Calculated properties

r2SCAN predicts that Ta6Mo5Zn (space group Immm, #71) has a Ta 5d partial density of states at the Fermi level per eV per Ta atom of 0.55, a Mo 4d partial density of states at the Fermi level per eV per Mo atom of 0.57 and a Zn 3d partial density of states at the Fermi level per eV per Zn atom of 0.036.
r2SCAN+rVV10 predicts that Ba2Sc2Bi2As (space group I4/mmm, #139) has a L* value of 69, an a* (CIELAB colour) of 1, a CIELAB b* of -3 and a metric chroma C*_ab of 3.
r2SCAN predicts that LaYSi (space group P4/nmm) has a magnetization of 0.23 T and a DOS spin polarization at E_F of 9 %.
SG4 gives YBO2Se (space group Cmc21, #36) an atomic volume of 19.1 A^3/atom.
r2SCAN gives Sr2LaAu2 (space group P4/mbm, #127) an optical reflectivity R at 450 nm of 58 %, an optical reflectivity R at 550 nm of 60 %, an optical reflectivity R at 633 nm of 60 % and an optical reflectivity R at 650 nm of 60 %.
r2SCAN+rVV10 with HSE06 band edges gives the In_Cd defect in ordered Mg0.4Cd0.6Se (space group I-4m2, #119) (site 4e at 0 0 0.2) an ε(+1/0) − E_v of 2.22 eV and an E_c − ε(+1/0) of 0.03 eV.
HSE06 + SOC gives conduction-band electrons in AgPSe3 (space group C2/m, #12) a Seebeck coefficient α for a doping density of 1e+18/cm³ at 900 K of -726 μV/K, a Seebeck coefficient α for a doping density of 1e+19/cm³ at 900 K of -530 μV/K, a Seebeck coefficient α for a doping density of 1e+20/cm³ at 900 K of -334 μV/K and a Seebeck coefficient α for a doping density of 1e+21/cm³ at 900 K of -148 μV/K.
r2SCAN gives MgZr2Ni2 (space group P4/mbm, #127) an abs(C_Q) for Zr of 23.9 MHz, a Zr NQR frequency ν_NQR (highest line) of 7.17 MHz, a principal component of the electric field gradient at the nickel site of 5.09 ×10²¹ V/m², an asymmetry parameter η of the Ni EFG tensor of 0.31, an abs(C_Q) for Ni of 19.9 MHz and a Ni NQR frequency ν_NQR (highest line) of 10.1 MHz.
PBEsol gives the Ni_Fe defect in Fe3Te8 (space group R-3, #148) (1 in 9) a D(E) averaged from about 0.4 eV below to about 0.4 eV above E_F of 0.692 states/eV per atom, a total magnetic moment per cell of 3.688 μB and a highest spin magnetic moment among all atomic sites of 0.648 μB.
r2SCAN gives Pd3PtSi4 (space group Pm) a bare plasma frequency ω_pl of 5.16 eV, an RMS Fermi velocity of 7.88 ×10⁵ m/s, a ρ·λ of 15.0 ×10⁻¹⁶ Ω m², a minimum unscreened plasma frequency of 4.65 eV, a max. plasma freq. of 5.71 eV and a ρ × λ (best axis) of 11.9 ×10⁻¹⁶ Ω m².
r2SCAN predicts that a (100)-oriented Tm4Ni2InGe4 surface (space group C2/m, #12) (outermost layer In, subsurface Ge) has a work function of 4.34 eV.
r2SCAN predicts that HfTiMoAu (space group P4mm) (remark: doubtful) has a D(E) averaged from about 0.2 eV below to about 0.2 eV above E_F of 0.726 states/eV per atom.
r2SCAN gives Rb2ZnCl4 (space group I4/mmm) an effective mass of electrons of 0.53 m_0.
PBEsol gives LaCo2SnSi (space group I4mm, #107) a B_0 of 114 GPa.
LDA gives NaCdBr3 (space group R-3) (remark: doubtful) an orientationally averaged effective hole mass (harmonic average) of 1.319 m_0.
HSE06 predicts that CoPtBr6 (space group C2/m, #12) (spins ferromagnetic) (remark: doubtful: it includes the strain energy of another functional's geometry) has a ΔH_f of -0.65 eV per atom.
r2SCAN+rVV10 shifted to the HSE06 gap predicts that HfRuI6 (space group P-31m, #162) has a n(E ⊥ c) at 589 nm of 2.46 and a n (E ∥ c, λ = 589 nm) of 2.84.
r2SCAN predicts that Ta3MoZn8 (space group P3m1, #156) has a g(E_F) of 0.37 per eV per atom.
HSE06 predicts that Na2TlPuCl8 (space group P2/m, #10) has a calculated bandgap energy of 1.97 eV.
r2SCAN predicts that MoN2 (space group P63/mmc, #194) has a principal component of the electric field gradient at the molybdenum site of -9.52 ×10²¹ V/m², an asymmetry parameter η of the Mo EFG tensor of 0.00, an abs(C_Q) for Mo of 5.07 MHz, a Mo NQR frequency ν_NQR (highest line) of 1.52 MHz, a principal component of the electric field gradient at the nitrogen site of 6.72 ×10²¹ V/m² and an asymmetry parameter η of the N EFG tensor of 0.00.
r2SCAN+rVV10 gives CuNiTe2 (space group P-4m2, #115) a volume-normalised absorption cross-section of a small spherical particle in water over 400–700 nm of 33 μm²/μm³ and a volume-normalised absorption cross-section of a small spherical particle in water over 700–1350 nm of 7.2 μm²/μm³.
r2SCAN predicts that LaCu2Si (space group R-3m, #166) (on the lattice of LaNi2Si) has a mean nearest-neighbour (NN) spacing of 2.527 angstrom and a ⟨d⟩ from the Cu site to its 6 NNs of 2.438 angstrom.
r2SCAN+rVV10 predicts that a bilayer with ZrSe2 on top of SnS2 has an interlayer binding energy of 12.96 meV/Å², an interlayer spacing of 3.39 angstrom and an interface dipole energy of 0.042 eV.
DD-RSH-CAM predicts that Ti on Al's site in LiAlSi2O6 (space group C2/c) has an ε(+1/0) − E_v of 4.50 eV, an E_c − ε(+1/0) of 5.47 eV, an ε(0/-1) − E_v of 7.70 eV, an E_c − ε(0/-1) of 2.27 eV, an ε(-1/-3) − E_v of 9.57 eV and an E_c − ε(-1/-3) of 0.40 eV.
r2SCAN+rVV10 gives Tl2OsCl6 (space group C2/m) a magnitude of m_s(Os) with SOC of 1.04 μB.
r2SCAN gives SrPd2GeP (space group I4mm) a ΔH_f of -0.82 eV per atom.
r2SCAN gives SrGa2S4 (space group Cccm, #66) (at 300 K) a κ_L along a of 6.5 W/m-K, a phonon thermal conductivity along b of 2.5 W/m-K and a lattice thermal conductivity κ_l in the c direction of 2.5 W/m-K.
MACE-MPA-0 (machine-learned potential) predicts that Ti3Fe (space group Immm) has a lowest optical phonon frequency at Γ (imaginary shown as negative) of 128.6 cm-1.
r2SCAN gives La3Rh2 (space group P-3m1, #164) a principal component of the electric field gradient at the rhodium site of -3.19 ×10²¹ V/m² and an asymmetry parameter η of the Rh EFG tensor of 0.00.
r2SCAN gives Ti2WZn (space group P4/mmm, #123) a ΔH_f of -0.14 eV per atom.
r2SCAN+U predicts that ScMoO4 (space group Pbcn, #60) (at 300 K) has a lattice thermal conductivity along the a axis within a single 100 nm grain of 4.4 W/m-K, a lattice thermal conductivity κ_L of an individual 100 nm crystallite along the b axis of 5.2 W/m-K and a grain-interior phonon thermal conductivity parallel to c at 100 nm grain size of 4.7 W/m-K.
r2SCAN predicts that Pd5CdAs (space group P4/mmm, #123) has a distance between the nearest palladium and arsenic atoms of 2.49 angstrom and a distance between the nearest palladium and cadmium atoms of 2.83 angstrom.